Simulation summary

| compound | space group | system | theory | remark | γ_surf [J/m2] |
|---|---|---|---|---|---|
| (010)-oriented monoclinic GaInSe3 surface | Cc | 11.9 Å slab | SOGGA | doubtful: it includes the strain energy of another functional's geometry | 0.28 |
| (10-1)-oriented monoclinic BeB6C surface | C2/m | - | DFT-r2SCAN | - | 2.69 |
| chalcopyrite ZnSnN2 | I-42d | (102) surface | DFT-r2SCAN | - | 1.76 |
| CuC2N3 | Cmcm | (110) surface | r²SCAN+rVV10 | - | 0.17 |